Calculated properties

Compound; Space group; Method; Result
YScHf2N4; Imma; r²SCAN; "unit-cell volume 390.7 Å³; number of formula units Z 4"
Al₃ScMgSiN₆; P2₁; r²SCAN; "unit-cell volume 264.5 Å³; number of formula units Z 2"
CrTi4NbN6; P-3m1; PET-OMat-S (machine-learned potential); "unit-cell volume 116.4 Å³; number of atoms in the cell 12; volume per atom 9.699 Å³"
NbTaSi₂C₄; P3m1; PBEsol; "unit-cell volume 97.23 Å³; number of formula units Z 1"
Zn₂MgO₃; P3m1; LDA; "unit-cell volume 68.69 Å³; number of atoms in the cell 6; volume per atom 11.45 Å³"
ZnCdMg₄O₆; Pm; HSE06; "unit-cell volume 183.6 Å³; number of formula units Z 1"
RbAcSe2; P63/mmc; r2SCAN+D4; unit-cell volume (8 atoms) 290.3 Å³
MgLiNaS₂; P3m1; r2SCAN+D3(BJ); unit-cell volume (5 atoms) 94.00 Å³
In3AlGa2N6; P31m; PBE; "unit-cell volume 166.1 Å³; number of atoms in the cell 12"
C₁₄H₁₀O₈; C2/c; r2SCAN+rVV10; "unit-cell volume (128 atoms) 1239 Å³; volume per atom 9.680 Å³"
Nb2AlC MAX phase; P63/mmc; MACE-MPA-0 (machine-learned potential); unit-cell volume (8 atoms) 118.3 Å³
TaWS₂Se₂; P6̄m2; r2SCAN+D3(BJ); "unit-cell volume (6 atoms) 119.7 Å³; volume per atom 19.95 Å³"
niggliite (SnPt); -; AM05; unit-cell volume (4 atoms) 79.81 Å³
AlGaAsSb; Cm; PBE; "unit-cell volume 427.5 Å³; number of formula units Z 4; volume per atom 26.72 Å³"
Pd₅CoFe₄; P4/mmm; PBEsol; unit-cell volume (10 atoms) 131.0 Å³
Sn₃S₅Se; Cm; HSE06+D3(BJ); unit-cell volume (18 atoms) 401.1 Å³
Sr3SiO; Imma; PBEsol; "unit-cell volume (20 atoms) 499.4 Å³; volume per atom 24.97 Å³"
Nb₃Na₂B₁₂; R3̄m; PBE; "unit-cell volume (hexagonal axes) 506.9 Å³; number of formula units Z 3"
Bi₂In₃K₃; P6̄m2; MACE-MPA-0 (machine-learned potential); "unit-cell volume (8 atoms) 307.2 Å³; volume per atom 38.40 Å³"
Cs3YBr6; Fm-3m; PET-OMAD-S+D3(BJ) (machine-learned potential); "unit-cell volume 1711 Å³; number of formula units Z 4"
Sr5N2Se2; C2/m; PBEsol; "unit-cell volume 463.4 Å³; number of atoms in the cell 18"
SnInAu; Cm; LDA; unit-cell volume (18 atoms) 418.2 Å³
Ge₂Sn; I4/mmm; optB88-vdW; "unit-cell volume (6 atoms) 145.4 Å³; volume per atom 24.23 Å³"
Zn₃CaGe₂; C2/m; PBEsol; "unit-cell volume (24 atoms) 437.8 Å³; volume per atom 18.24 Å³"